Calculated properties

FePdCu (C2/m)
functional: DFT (r2SCAN)
principal component of the electric field gradient at the iron site: -2.90 ×10²¹ V/m²
asymmetry parameter η of the Fe EFG tensor: 0.34
principal component of the electric field gradient at the palladium site: -2.13 ×10²¹ V/m²
asymmetry parameter η of the Pd EFG tensor: 0.85
magnitude of the Pd quadrupole coupling constant: 34.0 MHz
position of the highest-frequency peak in the palladium NQR spectrum: 9.22 MHz

C12H16N2O (P-1)
functional: r2SCAN+rVV10
cell volume per atom: 8.6 Å³/atom